First-principles data

| Crystal | Space group | System | Functional | Result |
|---|---|---|---|---|
| 3R-MoSSe | No. 160 | ε_biax = -0.75% in the (0001) plane | PET-OMat-S+D3(BJ) (machine-learned potential) | mean atomic volume 18 A^3/atom |
| monoclinic CuCaBa2Sb2F14 | No. 15 | - | r2SCAN | convex hull distance ΔE_hull 68 meV atom⁻¹; E_coh per atom 4.51 eV/atom; mass per unit volume 4.75 g/cc; formation energy E_f calculated with spin–orbit coupling (SOC) -3.137 eV/atom |